Calculated properties

Fr2HgF5 in P4/mmm by r2SCAN shifted to the HSE06 gap → static refractive index n(0) 1.63, clamped-ion dielectric permittivity ε(∞) 2.65, refractive index n (λ = 589 nm) 1.73, long-wavelength Δn 0.163, optical birefringence at 589 nm 0.291, photon energy hν at the 1 per micron onset of direct absorption 2.22 eV
GaSiAsSe in No. 156 by r2SCAN and r2SCAN+rVV10 → n (E ⊥ c) 3.010, refractive index for polarisation parallel to the c-axis 2.521